formula & space group & method & result \\
\hline
V4SiTe4S4 & F-43m & r2SCAN & average Bader volume of V 10.5 Å³; average Bader volume of Si 16.4 Å³; average Bader volume of Te 33.7 Å³; average Bader volume of S 28.3 Å³ \\
Cu3P & P-3m1 & r2SCAN & average Bader volume of Cu 11.4 Å³; average Bader volume of P 15.5 Å³ \\
Li3Au3In2 & R3m & r2SCAN & average Bader volume of Li 3.7 Å³; average Bader volume of Au 28.7 Å³; average Bader volume of In 21.0 Å³ \\
CoV3S6 & P6322 & r2SCAN & average Bader volume of Co 10.0 Å³; average Bader volume of V 9.1 Å³; average Bader volume of S 19.9 Å³ \\
Ba3Mg4In2 & C2/m & r2SCAN & average Bader volume of Ba 32.5 Å³; average Bader volume of Mg 25.9 Å³; average Bader volume of In 56.3 Å³ \\
Li4Co3Sn3Sb2O16 & Cm & r2SCAN+U & average Bader volume of Li 3.2 Å³; average Bader volume of Co 9.2 Å³; average Bader volume of Sn 10.0 Å³; average Bader volume of Sb 9.5 Å³; average Bader volume of O 13.9 Å³ \\
CsCl5 & C2/m & r2SCAN+rVV10 & average Bader volume of Cs 38.6 Å³; average Bader volume of Cl 28.3 Å³ \\
In(TeO3)F & P21/c & r2SCAN+rVV10 & average Bader volume of In 11.7 Å³; average Bader volume of Te 17.5 Å³; average Bader volume of O 13.9 Å³; average Bader volume of F 14.7 Å³ \\
Sc4CoAu3 & P4/mmm & r2SCAN & average Bader volume of Sc 11.0 Å³; average Bader volume of Co 22.0 Å³; average Bader volume of Au 27.3 Å³ \\
CaNi2O(PO4)2 & Pnma & r2SCAN+U & average Bader volume of Ca 11.7 Å³; average Bader volume of Ni 8.1 Å³; average Bader volume of P 2.8 Å³; average Bader volume of O 13.9 Å³ \\
MnSnO3 & Pnma & r2SCAN+U & average Bader volume of Mn 10.3 Å³; average Bader volume of Sn 9.7 Å³; average Bader volume of O 12.5 Å³ \\
FeRhIr3B3 & Pmmm & r2SCAN & average Bader volume of Fe 10.9 Å³; average Bader volume of Rh 14.6 Å³; average Bader volume of Ir 15.5 Å³; average Bader volume of B 6.2 Å³ \\
Cs2MnGaS4 & Fddd & r2SCAN+rVV10 & average Bader volume of Cs 38.9 Å³; average Bader volume of Mn 12.4 Å³; average Bader volume of Ga 12.6 Å³; average Bader volume of S 34.9 Å³ \\
Na4Lu(CO3)3F & Cc & r2SCAN & average Bader volume of Na 8.4 Å³; average Bader volume of Lu 11.7 Å³; average Bader volume of C 3.2 Å³; average Bader volume of O 15.7 Å³; average Bader volume of F 16.9 Å³ \\
Rh17S15 & Pm-3m & r2SCAN & average Bader volume of Rh 15.3 Å³; average Bader volume of S 15.4 Å³ \\
Au2ZnSb & R-3m & r2SCAN & average Bader volume of Au 22.7 Å³; average Bader volume of Zn 12.7 Å³; average Bader volume of Sb 22.5 Å³ \\
marcasite-type CoSe2 & - & r2SCAN & average Bader volume of Co 10.9 Å³; average Bader volume of Se 20.6 Å³ \\
La4Cu6MgS10 & P-1 & r2SCAN & average Bader volume of La 20.3 Å³; average Bader volume of Cu 12.8 Å³; average Bader volume of Mg 5.9 Å³; average Bader volume of S 24.4 Å³ \\
C12H18FeO6Sn & P-1 & r2SCAN+rVV10 & average Bader volume of Fe 11.1 Å³; average Bader volume of Sn 17.5 Å³; average Bader volume of H 6.9 Å³; average Bader volume of C 9.3 Å³; average Bader volume of O 18.1 Å³ \\
Cs2ZrP2 & Ibam & r2SCAN+rVV10 & average Bader volume of Cs 41.2 Å³; average Bader volume of Zr 16.0 Å³; average Bader volume of P 43.6 Å³ \\
Ti2Ni2Rh & P4/mbm & r2SCAN & average Bader volume of Ti 9.4 Å³; average Bader volume of Ni 14.2 Å³; average Bader volume of Rh 19.1 Å³ \\
monoclinic FePO4 & P21/c & r2SCAN+U & average Bader volume of Fe 8.9 Å³; average Bader volume of P 2.8 Å³; average Bader volume of O 16.3 Å³ \\
LiPdIO6 & P-31c & r2SCAN & average Bader volume of Li 3.6 Å³; average Bader volume of Pd 10.9 Å³; average Bader volume of I 8.7 Å³; average Bader volume of O 13.6 Å³ \\
Pd8CuP2 & C2/m & r2SCAN & average Bader volume of Pd 15.7 Å³; average Bader volume of Cu 12.2 Å³; average Bader volume of P 11.6 Å³ \\